Simulation summary

Within DFT (r2SCAN), β-AuSe in C2/m is found to have an imaginary dielectric function ε_2 (interband only) at 3 eV of 9.2 and an imaginary dielectric function ε_2 (interband only) at 5 eV of 12.
Within BEEF-vdW, a tantalum-on-niobium substitution (site 1 of 3) in V₂Nb₃C₂N₃ in P3m1 (substitution level 1/12) (remark: doubtful: it includes the strain energy of another functional's geometry) is found to have a ΔE_sub of 0.0 eV.